Simulation summary

Within r2SCAN+rVV10, GaBi (Cmcm) is found to have an energy above hull of 135 meV/atom, a cohesive energy of 2.65 eV/atom, a states at Fermi level of 0.45 per eV per atom, an unenhanced Sommerfeld coefficient of 2.10 mJ/(mol K²), a density of 8.99 g/cm³ and a formation energy with spin-orbit coupling of 0.136 eV/atom.
LaScAg2Sn2 (P3m1) was studied in r2SCAN meta-GGA, where its energy above hull equals 6 meV/atom, its cohesive energy equals 3.97 eV/atom, its states at Fermi level equals 0.18 per eV per atom, its unenhanced Sommerfeld coefficient equals 2.58 mJ/(mol K²), its density equals 7.30 g/cm³ and its formation energy with spin-orbit coupling equals -0.607 eV/atom.
Ta₁₂Sn₃Sb (Pmmm, no. 47) was studied in r2SCAN meta-GGA, where its energy above hull equals 0.0 meV/atom, its cohesive energy equals 6.84 eV/atom, its states at Fermi level equals 1.00 per eV per atom, its unenhanced Sommerfeld coefficient equals 37.9 mJ/(mol K²), its density equals 14.88 g/cm³ and its formation energy with spin-orbit coupling equals -0.115 eV/atom.
Y₅SnSi₂ (I4/mcm, no. 140) was studied in r2SCAN meta-GGA, where its energy above hull equals 16 meV/atom, its cohesive energy equals 4.94 eV/atom, its states at Fermi level equals 0.67 per eV per atom, its unenhanced Sommerfeld coefficient equals 12.64 mJ/(mol K²), its density equals 4.96 g/cm³ and its formation energy with spin-orbit coupling equals -0.796 eV/atom.
Sr₂Pd₄CuSn₃ (P4̄m2, no. 115) was studied in r2SCAN meta-GGA, where its energy above hull equals 33 meV/atom, its cohesive energy equals 4.00 eV/atom, its states at Fermi level equals 0.47 per eV per atom, its unenhanced Sommerfeld coefficient equals 11.0 mJ/(mol K²), its density equals 7.63 g/cm³ and its formation energy with spin-orbit coupling equals -0.634 eV/atom.
Fe₂CoSn (F4̄3m, no. 216) was studied in r2SCAN meta-GGA, where its energy above hull equals 194 meV/atom, its cohesive energy equals 4.26 eV/atom, its states at Fermi level equals 0.91 per eV per atom, its unenhanced Sommerfeld coefficient equals 8.56 mJ/(mol K²), its density equals 9.03 g/cm³ and its formation energy with spin-orbit coupling equals 0.071 eV/atom.
Zr₄Rh₃Ir (I4/mmm, no. 139) was studied in r2SCAN meta-GGA, where its energy above hull equals 84 meV/atom, its cohesive energy equals 6.60 eV/atom, its states at Fermi level equals 0.83 per eV per atom, its unenhanced Sommerfeld coefficient equals 15.68 mJ/(mol K²), its density equals 10.13 g/cm³ and its formation energy with spin-orbit coupling equals -0.822 eV/atom.
AgBiO(AsO₄) (C2/c, no. 15) was studied in r2SCAN meta-GGA, where its energy above hull equals 90 meV/atom, its cohesive energy equals 3.80 eV/atom, its states at Fermi level equals 0.16 per eV per atom, its unenhanced Sommerfeld coefficient equals 3.04 mJ/(mol K²), its density equals 6.55 g/cm³ and its formation energy with spin-orbit coupling equals -0.956 eV/atom.
Sc₁₂Co₆Zn (Im3̄, no. 204) was studied in r2SCAN meta-GGA, where its energy above hull equals 77 meV/atom, its cohesive energy equals 4.27 eV/atom, its states at Fermi level equals 0.91 per eV per atom, its unenhanced Sommerfeld coefficient equals 40.5 mJ/(mol K²) and its density equals 4.46 g/cm³.
Within r2SCAN meta-GGA, MgCu4Au5 (P4/mmm) is found to have an energy above hull of 28 meV/atom, a cohesive energy of 3.60 eV/atom, a states at Fermi level of 0.27 per eV per atom, an unenhanced Sommerfeld coefficient of 6.3 mJ/(mol K²), a density of 13.92 g/cm³ and a formation energy with spin-orbit coupling of -0.174 eV/atom.
HfNiPt₆ (P4/mmm, no. 123) was studied in r2SCAN meta-GGA, where its energy above hull equals 16 meV/atom, its cohesive energy equals 6.25 eV/atom, its states at Fermi level equals 0.98 per eV per atom, its unenhanced Sommerfeld coefficient equals 18.48 mJ/(mol K²), its density equals 19.14 g/cm³ and its formation energy with spin-orbit coupling equals -0.595 eV/atom.
Within r2SCAN+rVV10, Sr₂Pd₃Bi₅ (Cmc2₁, no. 36) is found to have an energy above hull of 39 meV/atom, a cohesive energy of 3.56 eV/atom, a states at Fermi level of 0.35 per eV per atom, an unenhanced Sommerfeld coefficient of 8.2 mJ/(mol K²), a density of 9.88 g/cm³ and a formation energy with spin-orbit coupling of -0.539 eV/atom.
Rh2Sb (Fm-3m) was studied in r2SCAN meta-GGA, where its energy above hull equals 1 meV/atom, its cohesive energy equals 4.85 eV/atom, its states at Fermi level equals 0.40 per eV per atom, its unenhanced Sommerfeld coefficient equals 2.82 mJ/(mol K²), its density equals 10.1 g/cm³ and its formation energy with spin-orbit coupling equals -0.366 eV/atom.
EuTi(PO₄)₂ (C2, no. 5) was studied in r2SCAN meta-GGA, where its energy above hull equals 6 meV/atom, its cohesive energy equals 5.97 eV/atom, its states at Fermi level equals 0.35 per eV per atom, its unenhanced Sommerfeld coefficient equals 9.8 mJ/(mol K²) and its density equals 4.27 g/cm³.
Mg₄PtAu₃ (P4/mmm, no. 123) was studied in r2SCAN meta-GGA, where its energy above hull equals 7 meV/atom, its cohesive energy equals 3.53 eV/atom, its states at Fermi level equals 0.27 per eV per atom, its unenhanced Sommerfeld coefficient equals 5.12 mJ/(mol K²), its density equals 10.8 g/cm³ and its formation energy with spin-orbit coupling equals -0.673 eV/atom.
Sc2Mg (C2/m) was studied in r2SCAN meta-GGA, where its energy above hull equals 27 meV/atom, its cohesive energy equals 3.26 eV/atom, its states at Fermi level equals 0.80 per eV per atom, its unenhanced Sommerfeld coefficient equals 5.64 mJ/(mol K²) and its density equals 2.60 g/cm³.
La5Zn5Ga2 (C2/m) was studied in r2SCAN meta-GGA, where its energy above hull equals 94 meV/atom, its cohesive energy equals 3.12 eV/atom, its states at Fermi level equals 0.84 per eV per atom, its unenhanced Sommerfeld coefficient equals 23.8 mJ/(mol K²) and its density equals 6.28 g/cm³.
Cu₂Mn₃TiS₈ (R3̄m, no. 166) was studied in r2SCAN meta-GGA, where its energy above hull equals 5 meV/atom, its cohesive energy equals 4.20 eV/atom, its states at Fermi level equals 0.39 per eV per atom, its unenhanced Sommerfeld coefficient equals 12.9 mJ/(mol K²) and its density equals 4.03 g/cm³.
Within r2SCAN meta-GGA, Ti₅RhPt₄ (P4/mmm, no. 123) is found to have an energy above hull of 28 meV/atom, a cohesive energy of 6.10 eV/atom, a states at Fermi level of 0.67 per eV per atom, an unenhanced Sommerfeld coefficient of 15.8 mJ/(mol K²), a density of 12.22 g/cm³ and a formation energy with spin-orbit coupling of -0.932 eV/atom.
Within r2SCAN meta-GGA, La₂Ni₄Ga₃Al (P4̄m2, no. 115) is found to have an energy above hull of 50 meV/atom, a cohesive energy of 4.42 eV/atom, a states at Fermi level of 0.73 per eV per atom, an unenhanced Sommerfeld coefficient of 17.1 mJ/(mol K²) and a density of 7.16 g/cm³.
Within r2SCAN meta-GGA, V₃CrAl₂C₂ (P3m1, no. 156) is found to have an energy above hull of 53 meV/atom, a cohesive energy of 5.46 eV/atom, a states at Fermi level of 0.54 per eV per atom, an unenhanced Sommerfeld coefficient of 10.16 mJ/(mol K²) and a density of 5.00 g/cm³.
Within r2SCAN meta-GGA, PrRuSn (Pnma, no. 62) (remark: 4f levels left out) is found to have an energy above hull of 58 meV/atom, a states at Fermi level of 0.58 per eV per atom, an unenhanced Sommerfeld coefficient of 4.08 mJ/(mol K²), a density of 8.71 g/cm³ and a formation energy with spin-orbit coupling of -0.545 eV/atom.
Within r2SCAN+rVV10, Ba2Sr3As3 (P63/mcm) is found to have an energy above hull of 20 meV/atom, a cohesive energy of 3.70 eV/atom, a states at Fermi level of 0.10 per eV per atom, an unenhanced Sommerfeld coefficient of 1.84 mJ/(mol K²) and a density of 4.65 g/cm³.
Mn₂Rh₃Si (Cmmm, no. 65) was studied in r2SCAN meta-GGA, where its energy above hull equals 0.0 meV/atom, its cohesive energy equals 5.25 eV/atom, its states at Fermi level equals 0.23 per eV per atom, its unenhanced Sommerfeld coefficient equals 3.18 mJ/(mol K²) and its density equals 9.16 g/cm³.